First-principles data

When kurgantaite SrCaB5O9Cl·H2O is calculated with r2SCAN, the Kurtz–Perry effective second-harmonic generation coefficient dKP is 0.90 pm/V, the maximum second-order NLO coefficient d for co-polarized fundamental and SH waves is 1.39 pm/V and the Miller coefficient is 0.164 pm/V.
We ran r2SCAN on Cd2GeP4Si in I-4, tetragonal and found that its Kurtz–Perry effective second-harmonic generation coefficient dKP is 84.6 pm/V, its maximum second-order NLO coefficient d for co-polarized fundamental and SH waves is 116 pm/V and its Miller coefficient is 0.108 pm/V.
When F2IKO2 in Pca2_1, orthorhombic is calculated with r2SCAN, the Kurtz–Perry effective second-harmonic generation coefficient dKP is 2.68 pm/V, the maximum second-order NLO coefficient d for co-polarized fundamental and SH waves is 5.83 pm/V and the Miller coefficient is 0.678 pm/V.
We ran r2SCAN on P-phase Cu2MoS4 and found that its Kurtz–Perry effective second-harmonic generation coefficient dKP is 9.39 pm/V, its maximum second-order NLO coefficient d for co-polarized fundamental and SH waves is 12.8 pm/V and its Miller coefficient is 0.060 pm/V.
When Ca2TaN3 (calcium tantalum nitride) in Cmc2_1, orthorhombic is calculated with r2SCAN, the Kurtz–Perry effective second-harmonic generation coefficient dKP is 3.80 pm/V, the maximum second-order NLO coefficient d for co-polarized fundamental and SH waves is 8.71 pm/V and the Miller coefficient is 0.059 pm/V.
When Ge4S6Si in Cc, monoclinic is calculated with r2SCAN, the Kurtz–Perry effective second-harmonic generation coefficient dKP is 9.22 pm/V, the maximum second-order NLO coefficient d for co-polarized fundamental and SH waves is 15.3 pm/V and the Miller coefficient is 0.035 pm/V.
We ran r2SCAN on Ba3Pb2(BO3)3Br in C2221 and found that its Kurtz–Perry effective second-harmonic generation coefficient dKP is 1.00 pm/V, its maximum second-order NLO coefficient d for co-polarized fundamental and SH waves is 1.37 pm/V and its Miller coefficient is 0.052 pm/V.
We ran r2SCAN on ZnO (zinc oxide) in P6_3mc, hexagonal and found that its Kurtz–Perry effective second-harmonic generation coefficient dKP is 12.5 pm/V, its maximum second-order NLO coefficient d for co-polarized fundamental and SH waves is 24.1 pm/V and its Miller coefficient is 0.299 pm/V.
When La2Ag2O2SeS in P4mm is calculated with r2SCAN, the Kurtz–Perry effective second-harmonic generation coefficient dKP is 1.63 pm/V, the maximum second-order NLO coefficient d for co-polarized fundamental and SH waves is 2.00 pm/V and the Miller coefficient is 0.010 pm/V.